{"compound": "monoclinic MnTe (manganese monotelluride)", "space_group": "#8", "method": "r²SCAN", "largest atomic magnetic moment [μB]": 4.37, "saturation magnetisation μ_0M_s [T]": 0.00, "magnetic energy difference ΔE = E_other − EFM (lowest-energy other order) [meV per magnetic atom]": -92, "measured": "MnTe (NiAs type, P63/mmc): ordered moment 5 μB (for Mn)"}
{"compound": "orthorhombic F23Mn8Rb7", "space_group": "#38", "method": "r²SCAN+U", "largest atomic magnetic moment [μB]": 4.24, "saturation magnetisation μ_0M_s [T]": 0.00, "magnetic energy difference ΔE = E_other − EFM (lowest-energy other order) [meV per magnetic atom]": -26}
{"compound": "MnO(SeO3)", "space_group": "P21/m", "method": "r²SCAN", "largest atomic magnetic moment [μB]": 2.35, "saturation magnetisation μ_0M_s [T]": 0.00, "magnetic energy difference ΔE = E_other − EFM (lowest-energy other order) [meV per magnetic atom]": -16, "measured": "MnO(SeO3) (β, ZnSO4 type, Pnma): ordered moment 4.95 μB (for Mn, 5 K, neutron diffraction)"}
{"compound": "K2ReI2Cl4", "space_group": "I4/m", "method": "r²SCAN+rVV10", "largest atomic magnetic moment [μB]": 1.82, "saturation magnetisation μ_0M_s [T]": 0.00, "magnetic energy difference ΔE = E_other − EFM (lowest-energy other order) [meV per magnetic atom]": -13}
{"compound": "Li9Cr2F15", "space_group": "P-1", "method": "r²SCAN+U", "remark": "the magnetic order is undecided", "largest atomic magnetic moment [μB]": 2.41, "saturation magnetisation μ_0M_s [T]": 0.29}
{"compound": "triclinic Ba2BrEuI5", "space_group": "#1", "method": "PBE", "largest atomic magnetic moment [μB]": 6.88, "saturation magnetisation μ_0M_s [T]": 0.16, "magnetic energy difference ΔE = E_other − EFM (lowest-energy other order) [meV per magnetic atom]": 0.0}
{"compound": "monoclinic CaCu2F7", "space_group": "#15", "method": "r²SCAN", "largest atomic magnetic moment [μB]": 1.04, "saturation magnetisation μ_0M_s [T]": 0.00, "absolute spin polarisation at the Fermi level [%]": 0.0}
{"compound": "rhombohedral Co3Fe3Pd2", "space_group": "#166", "method": "r²SCAN", "largest atomic magnetic moment [μB]": 3.16, "saturation magnetisation μ_0M_s [T]": 1.79, "absolute spin polarisation at the Fermi level [%]": 58, "magnetic energy difference ΔE = E_other − EFM (lowest-energy other order) [meV per magnetic atom]": 175}